Simulation summary

Within HISS+SOC, In2Ba3As4 (1 1 0) (C2/m, no. 12) (thickness t = 12.5 Å) is found to have a surface ionization potential of 4.09 eV.

Within DFT-r2SCAN, amorphous Al0.71B0.29O1.036N0.309 (remark: a learned potential made the glass) is found to have a static dielectric constant of 7.455.

PtPd3Ba2Sb4 (P-4m2, no. 115) was studied in DFT-r2SCAN, where its bare Drude plasma energy equals 4.07 eV, its minimum Drude plasma frequency over polarization directions equals 1.56 eV, its lowest plasmon energy equals 11.95 eV, its quasi-static Q_LSPR (−ε_1/ε_2) at 633 nm equals 0.37, its solar absorptance α_s (opaque) equals 43 % and its daylight transmittance of a 10 nm film equals 51 %.

Zn4AuLa (Cmcm, no. 63) was studied in DFT-r2SCAN, where its volume equals 19.2 Å3/atom.